PBEsol run on B2 CoHf (remark: not the ground state) finished: conventional cell volume = 29.94 Å³, number of formula units Z = 1, volume per atom = 14.97 Å³
vdW-DF-C09 run on PdBaO₃ (space group P6₃mc) finished: unit cell volume (10 atoms) = 145.4 Å³
r²SCAN run on GaAuLa₂ (space group P4/mmm) finished: unit cell volume (4 atoms) = 107.4 Å³
rev-vdW-DF2 run on Bi₄TeS₅ (space group Pmn2₁) finished: unit cell volume = 534.3 Å³, number of atoms in the cell = 20, volume per atom = 26.71 Å³
HSE06 run on ZnAgHf (space group P6̄m2) finished: unit cell volume (3 atoms) = 53.57 Å³
r2SCAN+rVV10 run on Zr₂Sc₂C₃Cl₂ (space group P3̄m1) finished: cell volume (9 atoms) = 140.3 Å³, volume per atom = 15.59 Å³
PBEsol run on SrCaPt3Zn (space group R3m) finished: unit cell volume (hexagonal axes) = 336.1 Å³, number of formula units Z = 3
MACE-MPA-0 (machine-learned potential) run on MoRbO₃Cl (space group P2₁/m) finished: conventional cell volume (12 atoms) = 289.7 Å³
r²SCAN run on HfZrB4 (space group P6/mmm) finished: cell volume = 60.49 Å³, number of formula units Z = 1
PET-MAD-S 1.6 (machine-learned potential) run on hexagonal SnNi₃ finished: unit cell volume (8 atoms) = 100.2 Å³
PBEsol run on BaCa2O3 (space group Immm) finished: cell volume (Z = 2) = 198.7 Å³, volume per atom = 16.56 Å³
PET-MAD-S 1.6 (machine-learned potential) run on InAu₂Ag (space group F4̄3m) finished: unit cell volume (16 atoms) = 297.6 Å³
r²SCAN run on CaAg2Ge (space group Cmc21) finished: conventional cell volume (Z = 4) = 329.9 Å³
B3LYP run on Hf₃Sr₂O₈ (space group C2/m) finished: unit cell volume (Z = 2) = 404.6 Å³
MS2 run on cotunnite-type PbBr₂ finished: conventional cell volume = 371.5 Å³, number of formula units Z = 4
PBE run on NiTa2Te2 (space group P2/m) finished: unit cell volume = 570.6 Å³, number of atoms in the cell = 20, volume per atom = 28.53 Å³
HSE06 run on CaHF (space group F4̄3m) finished: cell volume V = 162.2 Å³, number of formula units Z = 4
PBEsol run on Ru2N (space group Pnnm) finished: conventional cell volume = 67.25 Å³, number of formula units Z = 2
r2SCAN+rVV10 run on ReSTe (space group P6̄m2) finished: unit cell volume = 128.2 Å³, number of formula units Z = 2, volume per atom = 21.37 Å³
SevenNet-0+D3(BJ) (machine-learned potential) run on SO₃ (space group P2₁/c) finished: volume of the conventional unit cell (16 atoms) = 216.4 Å³
r²SCAN run on ZnCaSr (space group P4/nmm) finished: volume of the conventional unit cell = 208.8 Å³, number of atoms in the cell = 6, volume per atom = 34.80 Å³
HSE06 run on Cs2HfO3 (space group Cmcm) finished: volume of the conventional unit cell = 521.3 Å³, number of atoms in the cell = 24
LDA run on Rh₂CoFe₅ (space group I4/mmm) finished: unit cell volume = 187.7 Å³, number of formula units Z = 2, volume per atom = 11.73 Å³
r2SCAN+rVV10 run on ZnGeSb2 (space group R3m) finished: unit cell volume (hexagonal axes, 12 atoms) = 338.5 Å³
LDA run on MgGeZn₂SO₃ (space group Pmm2) finished: cell volume V = 127.6 Å³, number of atoms in the cell = 8
GFN1-xTB (tight binding) run on karrooite (Ti₂MgO₅) (space group Cmcm) finished: unit cell volume (Z = 4) = 318.4 Å³
r2SCAN0 run on SnNb₂C MAX phase (space group P6₃/mmc) finished: volume of the unit cell = 124.6 Å³, number of formula units Z = 2, volume per atom = 15.58 Å³
optB86b-vdW run on Zr2PdPt3Al2 (space group P3m1) finished: unit cell volume (Z = 1) = 137.1 Å³
PBE run on AlScIn₂O₆ (space group P4/mmm) finished: conventional cell volume = 117.6 Å³, number of atoms in the cell = 10
EAM (force field) run on NiCoFe (space group P2/m) finished: unit cell volume = 67.24 Å³, number of atoms in the cell = 6
r²SCAN run on Pd₂Nb (space group Immm) finished: volume of the unit cell (Z = 2) = 93.62 Å³
rigid-ion Morse (force field) run on BaGe₂O₅ (space group C2/c) finished: conventional cell volume (Z = 4) = 418.6 Å³, volume per atom = 13.08 Å³